compound, symmetry, method, remark, maximum polar LO phonon wavenumber [1/cm]
K2Pt(CN)6, P-31m, DFT-r2SCAN, -, 2247
orthorhombic CaCl2, Pnnm, r²SCAN and r²SCAN+rVV10, -, 325
AgCd2AlO4, I-42m, DFT-r2SCAN, -, 758
olivine-type NaErGeO4, -, DFT-r2SCAN, -, 861
CaIr2O6, P-31m, PBEsol+U, -, 607
Na3ReO5, P3121, DFT-r2SCAN, -, 894
Ba2In2O5, Pmm2, DFT-r2SCAN, -, 713
WO2(SeO3), Cc, DFT-r2SCAN, -, 1043
Ca2HfTiO6, P2_1/c, DFT-r2SCAN, -, 744
Rb3TaS4, Pnma, r²SCAN and r²SCAN+rVV10, -, 450
Ba3NiTa2O9, P-3m1, r²SCAN+U and HSE06, -, 814
Bi2Si2O7, C2/m, DFT-r2SCAN, -, 1107
sarcopside-type Co3(PO4)2, -, r²SCAN+U and HSE06, -, 1151
Na4MoO2N2, P-1, DFT-r2SCAN, -, 935
CsVF4, P2/c, r²SCAN+U and HSE06, -, 662
BaBi2SnS6, R3, r²SCAN and r²SCAN+rVV10, -, 319
Sc2Te5O13, P-1, r²SCAN and r²SCAN+rVV10, -, 838
Sr3CoInO6, R-3c, r²SCAN+U, -, 596
Ca3InN3, Cmcm, DFT-r2SCAN, -, 608
GaHfSbO6, P4_2nm, DFT-r2SCAN, -, 798
Zn3CoAl8O16, P-4m2, r²SCAN+U and HSE06, -, 835
Cs3Sb2Br9, P-3m1, r²SCAN and r²SCAN+rVV10, -, 206
Rb4PbBr6, R-3c, r²SCAN and r²SCAN+rVV10, -, 142
Rb2UF6, Cmcm, r²SCAN+U and HSE06, has imaginary modes, 501